Simulation summary

Crystal	Symmetry	System	Method	Result
TiMoN₂	P6̄m2	fixed HfMoN₂ cell	r²SCAN	D(E) averaged from about 0.2 eV below to about 0.2 eV above EF 0.602 states/eV per atom; Fermi velocity averaged over the Fermi surface 2.121 10⁵ m/s; direction-averaged Drude plasma frequency 2.969 eV; bare in-plane plasma frequency ωp,ab 3.099 eV; Drude plasma energy ħω_p along the c axis 2.690 eV; orientation-averaged ρλ product 12.38 10⁻¹⁶ Ω m²
dirubidium trimolybdate	C2/c	-	r²SCAN	ΔEf -2.2 eV/atom